Computed values

Crystal & Space group & Theory & Result \\
\hline
Hf₃Ru₂Co & P4/mmm & r²SCAN+rVV10 & unit cell volume (6 atoms) 97.19 Å³ \\
MgLa₃Al₂ & P3̄m1 & r²SCAN & unit cell volume 345.8 Å³; number of atoms in the cell 12 \\
Li2V8Au3H7 & I4mm & r²SCAN & unit cell volume 392.8 Å³; number of atoms in the cell 40 \\
CuSn2Sb & R3m & PET-OMAD-S (machine-learned potential) & unit cell volume (hexagonal axes, 12 atoms) 284.8 Å³ \\
Al₂Si₂O₇ & C2/m & HSE06 & unit cell volume 214.0 Å³; number of formula units Z 2 \\
lithium indium oxide & P4/mmm & vdW-DF2 & unit cell volume 46.39 Å³; number of atoms in the cell 4; volume per atom 11.60 Å³ \\
NaLiSe & P4₂/mmc & HSE06 & unit cell volume 134.9 Å³; number of formula units Z 2; volume per atom 22.49 Å³ \\
BaCd(CO3)2 & R-3c & r²SCAN & unit cell volume (hexagonal axes) 832.2 Å³; number of formula units Z 6 \\
Na₄AgF₃Br₂ & Immm & PBEsol & unit cell volume 364.8 Å³; number of atoms in the cell 20; volume per atom 18.24 Å³ \\
HgB₂GeO₆ & R3̄ & PBEsol & unit cell volume (hexagonal axes, 30 atoms) 302.1 Å³ \\
Cs2CrO4 & Pnma & B3LYP & unit cell volume (28 atoms) 642.0 Å³; volume per atom 22.93 Å³ \\
Ba₃GeO₅ & I4/mcm & HSE06 & unit cell volume 623.2 Å³; number of atoms in the cell 36 \\